Calculated properties

According to r²SCAN, Al3La2Zn5 (Ibam) has a volume of the unit cell of 792.4 Å³ and a number of formula units Z of 4.

According to r²SCAN, rock salt gallium nitride has a volume of the conventional unit cell (8 atoms) of 75.36 Å³ and a volume per atom of 9.420 Å³.

According to r2SCAN+rVV10, Mo12Ru6Se24Sn (P-1) has a unit cell volume of 907.7 Å³ and a number of atoms in the cell of 43.

According to MACE-MPA-0 (machine-learned potential), Ge2S3Sn (P2_1/m) (remark: doubtful: it relaxed to a cell whose proportions differ from the given one's by over 8%) has a unit-cell volume (Z = 2) of 288.7 Å³ and a volume per atom of 24.06 Å³.

At the GGA-PBE level, silver bifluoride (R-3m) shows a unit-cell volume (hexagonal axes) of 179.9 Å³, a number of atoms in the cell of 12 and a volume per atom of 14.99 Å³.

According to r²SCAN, CaCu3Zn2 (P6/mmm) has a volume of the conventional unit cell of 93.66 Å³ and a number of atoms in the cell of 6.

According to r²SCAN, RuSi2 (C2/m) has a volume of the conventional unit cell of 167.0 Å³ and a number of atoms in the cell of 12.

According to r²SCAN, Cs2F4Zn (Cmcm) has a cell volume (28 atoms) of 669.2 Å³.

At the HSE06 level, CaO6RaSbSc (F-43m) shows a unit cell volume (40 atoms) of 542.3 Å³ and a volume per atom of 13.56 Å³.

According to vdW-DF2, gallium(III) sulfide (I4_1md) has a cell volume V of 532.8 Å³ and a number of formula units Z of 4.

At the PET-MAD-S 1.6 (machine-learned potential) level, GeO4Ti (Cmmm) shows a volume of the unit cell (Z = 2) of 118.6 Å³ and a volume per atom of 9.883 Å³.

At the r²SCAN level, CdLu2Pd2 (P4/mbm) shows a cell volume (10 atoms) of 209.1 Å³ and a volume per atom of 20.91 Å³.